Simulation summary

V2NbSi6 in C222
functional: PBE
cell volume V (18 atoms): 243.9 Å³

Ti2O3F2 in C2/c
functional: r2SCAN
volume of the unit cell (28 atoms): 310.0 Å³

Ti5Hf3Sc in P-62m
functional: r2SCAN
volume of the conventional unit cell (9 atoms): 176.8 Å³

Ni9O10 in Cmmm
functional: r2SCAN+U
cell volume V: 356.4 Å³
number of atoms in the cell: 38
volume per atom: 9.380 Å³

Be2CaSrO4 in Pc
functional: r2SCAN+rVV10
unit cell volume: 174.2 Å³
number of atoms in the cell: 16
volume per atom: 10.89 Å³

Nb3NiBi2PbTlO13 in P1
functional: r2SCAN
volume of the conventional unit cell (21 atoms): 299.2 Å³

AuNa3O2 in Ibam
functional: r2SCAN
cell volume V: 347.3 Å³
number of atoms in the cell: 24

Zn2MgS3 in P3m1
functional: MACE-MPA-0 (machine-learned potential)
conventional cell volume: 127.3 Å³
number of formula units Z: 1

LaOBiS2 in P4/nmm
functional: SevenNet-0+D3(BJ) (machine-learned potential)
conventional cell volume (10 atoms): 224.0 Å³

WCu4 in I4/mmm
functional: r2SCAN
cell volume (10 atoms): 124.0 Å³

GaInLi2S4 in I-4
functional: SCAN+rVV10
cell volume (16 atoms): 335.1 Å³

IrNiTa10 in P-1
functional: PET-OMat-S (machine-learned potential)
unit cell volume: 207.9 Å³
number of formula units Z: 1

Rh3Si4 in Pnma
functional: r2SCAN
volume of the conventional unit cell: 397.0 Å³
number of formula units Z: 4

Rb2SiSe2S in C2/m
functional: r2SCAN+rVV10
unit cell volume (24 atoms): 758.9 Å³

SnSiC2 in P3m1
functional: SevenNet-l3i5 (machine-learned potential)
unit cell volume: 105.8 Å³
number of formula units Z: 2

ZnCdMg2O4 in Pm
functional: r2SCAN
unit-cell volume: 102.7 Å³
number of formula units Z: 1

IrFe3Ti2Si2 in I-42d
functional: r2SCAN
conventional cell volume (32 atoms): 385.9 Å³

ZnZrGe2 in P4/nmm
functional: PBEsol
unit cell volume: 133.8 Å³
number of atoms in the cell: 8

Na4BaTe2 in R-3m
functional: r2SCAN+rVV10
cell volume V (hexagonal axes, Z = 3): 796.1 Å³

Ba2NF in R-3m
functional: rev-vdW-DF2
unit cell volume (hexagonal axes, 12 atoms): 278.2 Å³

WMoGe2Si2 in P4/mmm
functional: PET-OMAD-S (machine-learned potential)
volume of the conventional unit cell (6 atoms): 84.44 Å³

Tl4Ni7(PO4)6 in Cm
functional: r2SCAN+U
volume of the conventional unit cell: 1002 Å³
number of formula units Z: 2

Cu4Pt5Ir in P4/mmm
functional: PET-OMat-S (machine-learned potential)
volume of the unit cell: 140.7 Å³
number of atoms in the cell: 10
volume per atom: 14.07 Å³

GeClF in P1
functional: r2SCAN+rVV10
unit cell volume (6 atoms): 128.8 Å³
volume per atom: 21.46 Å³

PbSn4Si3 in R3m
functional: optB88-vdW
unit cell volume (hexagonal axes): 742.3 Å³
number of formula units Z: 3

GeSnO3 in Pm-3m
functional: MACE-MPA-0 (machine-learned potential)
cell volume V (Z = 1): 66.24 Å³

TlInP2Se6 in P-1
functional: BLYP
remark: it relaxed far from the starting structure
volume of the unit cell: 766.0 Å³
number of atoms in the cell: 20
volume per atom: 38.30 Å³

sudburyite (PdSb) in P63/mmc
functional: r2SCAN
cell volume: 82.49 Å³
number of formula units Z: 2

GeSi13 in R3m
functional: PET-OMat-S (machine-learned potential)
unit cell volume (hexagonal axes, 42 atoms): 865.9 Å³

Fr5HF4 in I4/m
functional: r2SCAN
conventional cell volume (20 atoms): 599.9 Å³
volume per atom: 30.00 Å³

Rh10SiGe5 in Pm
functional: r2SCAN
cell volume V: 224.8 Å³
number of formula units Z: 1

TiAl3 in P4/mmm
functional: AM05
volume of the conventional unit cell (4 atoms): 64.23 Å³
volume per atom: 16.06 Å³